ZnAt2 (P-3m1); PET-MAD-S 1.6+D3(BJ) (machine-learned potential); unit cell volume: 100.0 Å³; number of formula units Z: 1